Computed values

paraelectric lithium tantalate | HSE06 hybrid DFT | E_f -2.79 eV/atom [experiment: LiTaO3 (hexagonal, R3c): formation enthalpy -1419.2 kJ/mol, or -2.9418 eV/atom (298 K)]
dicopper trioxide [Fdd2] | r2SCAN meta-GGA | E_f -0.55 eV/atom
Al2CuNi [P4/mmm] | r2SCAN meta-GGA | E_f -0.47 eV/atom
NiNbAs [Pnma] | r2SCAN meta-GGA | E_f -0.59 eV/atom
Hf11CaRb2N16 [P-3m1] | r2SCAN meta-GGA | E_f -1.72 eV/atom
Re2S3Se [Pm] | PBE+D3(BJ) | E_f -0.43 eV/atom
MgNi2(BO3)2 [P2/m] | r2SCAN+U | E_f -2.26 eV/atom
SnZnMgSiO6 [R3], periodic 2/2 multilayer | DFT (PBEsol) | E_f -2.18 eV/atom
Hf2PbSrO6 [P4/mmm] | WC (remark: doubtful: it includes the strain energy of another functional's geometry) | E_f -3.01 eV/atom
CuTi3 [Pm-3m] | DFT (PBE) | E_f 0.01 eV/atom
OsTc2C [P-3m1] | r2SCAN meta-GGA | E_f -0.06 eV/atom
Li2NaBr3 [Cmc21] | DFT (PBEsol) | E_f -1.52 eV/atom
FrFeF3 [Ama2] | r2SCAN+U | E_f -2.70 eV/atom
double half-Heusler Ti2FeNiSb2 [I-42d] | DFT (PBE) | E_f -0.58 eV/atom
FeLa2LiO6 [C2/m] | r2SCAN meta-GGA | E_f -2.78 eV/atom
Mn3HF5 [I41md] | r2SCAN+U | E_f -2.44 eV/atom
PdHgCaF6 [R-3] | r2SCAN meta-GGA | E_f -2.31 eV/atom
Ni2Ag3F7 [Amm2] | r2SCAN+U | E_f -1.73 eV/atom
Ag2Ba2CS [P-6m2] | LAK (remark: doubtful: it includes the strain energy of another functional's geometry) | E_f -0.08 eV/atom
Al3GaIn2Sb2As4 [Cm] | r2SCAN meta-GGA | E_f -0.40 eV/atom
SiO2 [I-42d] | r2SCAN+rVV10 | E_f -3.04 eV/atom [experiment: SiO2 (alpha, P3121): formation enthalpy -910.94 kJ/mol (298 K)]
CsGeICl2 [Cm] | r2SCAN+rVV10 | E_f -1.36 eV/atom
Au2RbCs [Cmcm] | DFT (PBE) | E_f -0.25 eV/atom
Al2NP [P3m1] | RPBE | E_f -0.58 eV/atom